Simulation summary

trigonal Sr$_3$CrV$_2$O$_9$ (space group P$\bar{3}$m1, no. 164) / r2SCAN+U / density: 5.48 g/cm³